DFT results

Task: estimate the r²SCAN+DMFT on the frontier bands at 600 K result for K2MnO4 (space group C2/m) (bands: r2scan, kelvin: 600).
Answer: instantaneous local moment along one axis by DMFT on the frontier bands 1 μB